BaRh8Ga6Bi2 [Immm] was studied in DFT-r2SCAN, where its unit cell volume equals 1219 Å³ and its number of formula units Z equals 4.
Ni3Zn2Al [P-3m1] was studied in DFT-PBE, where its volume of the conventional unit cell equals 72.54 Å³ and its number of atoms in the cell equals 6.
Pr3InC [Pm-3m] was studied in SevenNet-l3i5 (machine-learned potential), where its conventional cell volume (5 atoms) equals 139.1 Å³ and its volume per atom equals 27.82 Å³.
BTiN2Cl [I-4m2] was studied in DFT-PBEsol, where its cell volume equals 118.2 Å³ and its number of formula units Z equals 2.